{"compound": "Ge₂NbO₆", "space_group": "C2/m, #12", "method": "DFT (r2SCAN)", "magnetization M [μ_B/atom]": 0.00}
{"compound": "Fe₃Nb₂Ru", "space_group": "R3̄m, #166", "method": "DFT (r2SCAN)", "magnetization M [μ_B/atom]": 0.00}